DFT results

Within DFT (r2SCAN), Sn5GeN8 (R-3m) is found to have a volume of the conventional unit cell (hexagonal axes) of 532.9 Å³, a number of formula units Z of 3 and a volume per atom of 12.69 Å³.
Within hybrid DFT (HSE06), Al4SbP3 (P-43m) is found to have a cell volume of 179.6 Å³ and a number of formula units Z of 1.